First-principles data

We ran r²SCAN on EuB2F8 in C2/m and found that its pressure coefficient of the band gap dE_g/dP is -13.0 meV/GPa, its calculated hydrostatic deformation potential of the gap (dE_g/dlnV) is 0.63 eV, its calculated direct-gap volume deformation potential aV is 0.53 eV, its relative change in magnetic moment per unit volumetric strain, (dM/M)/(dV/V) is 0.00 and its bulk modulus is 48.9 GPa.
We ran r²SCAN with HSE06 band edges on indium at the zinc position in Zn3O9S2 in P21/m (2a position with (x, y, z) = (0, 0, 0)) and found that its ZPL position for hole capture by a center of charge -1 is 3.89 eV, its reorganisation energy λ for hole capture by a centre of charge -1 is 1.49 eV, its ⟨ħω⟩ (h⁺ capture, initial q = -1) is 49 meV, its classical activation energy for non-radiative capture of a hole by the defect with charge -1 is 0.97 eV, its luminescence band maximum for radiative capture of a hole by the defect with charge -1 is 2.40 eV and its emission linewidth at room temperature for hole capture by the -1 charge state is 0.74 eV.
We ran r²SCAN with HSE06 band edges on titanium at the tantalum position in tetragonal TaYBa2O6 and found that its (+1/0) donor level above the valence band is 0.95 eV, its (+1/0) donor level below the conduction band is 4.11 eV, its (0/−1) acceptor level above the valence band is 0.98 eV, its (0/−1) acceptor level below the conduction band is 4.08 eV, its (−1/−2) double acceptor level above the valence band is 5.00 eV and its (−1/−2) double acceptor level below the conduction band is 0.07 eV.
We ran r²SCAN on ZnCr2Se4 in Fd-3m and found that its EFG asymmetry parameter η at the Se site is 0.00.
When MgCdHg2Te4 in Pm is calculated with PBEsol+D3(BJ), the hole effective mass mh* harmonically averaged over directions is 0.170 m0.
When Y2GeO5 in C2/c is calculated with r²SCAN + SOC, the spin splitting ΔEVB is 0.00 meV, the spin-splitting parameter α of the valence band is 0.00 eV Å, the spin splitting of the conduction band is 0.00 meV and the spin-splitting coefficient α for conduction electrons is 0.00 eV Å.
We ran r²SCAN+U on Sr3LaCr2O8 in Amm2 and found that its electron effective mass m* is 2.30 m0.
When Nb2BaCs2O7 in C2/m is calculated with r²SCAN, the minimum niobium–oxygen bond distance d_min is 1.84 Å, the minimum barium–oxygen bond distance d_min is 2.84 Å and the minimum cesium–oxygen bond distance d_min is 2.91 Å.
We ran rVV10 on a neutral ruthenium vacancy in RuCl2Br in Cc (32-atom simulation cell, with respect to the elemental phases) and found that its formation energy is 1.36 eV.
We ran CAM-B3LYP+SOC on ThHfBr8 in I-4m2 and found that its lowest Γ-point phonon frequency excluding acoustic modes (imaginary reported as negative) is 20.23 cm⁻¹.
We ran HSEsol on SnCdTe2 in P3m1 (+3% biaxial strain in the (0001) plane) and found that its calculated Eg (direct) is 0.271 eV.
We ran r²SCAN on Ge3Si2O25P6 in P-31c and found that its mean atoms-in-molecules (AIM) basin volume for Ge is 5.6 Å³, its mean atoms-in-molecules (AIM) basin volume for Si is 2.7 Å³, its mean atoms-in-molecules (AIM) basin volume for P is 2.7 Å³ and its mean atoms-in-molecules (AIM) basin volume for O is 15.4 Å³.
We ran BEEF-vdW on Cu2PbSrAs2 in P-3m1 and found that its DOS near EF (about ±0.2 eV) is 0.177 states/eV per atom.
When NiNa4TeO6 in P-1 is calculated with HSE, the largest sphere-integrated Ni moment magnitude is 1.71 μB.
When hexagonal V2AlC(0001) on a HfO2(011) (Pbca) substrate is calculated with r²SCAN+rVV10 with HSE06 band edges (remark: this method failed a lab check: a barrier's change between two metals on one substrate), the Schottky barrier Φn is 1.43 eV and the Schottky barrier Φp is 4.58 eV.
We ran r²SCAN+rVV10 on VAg2Cs2Te4 in C222 and found that its local magnetic moment on V is 1.36 μB and its local magnetic moment on Te is -0.06 μB.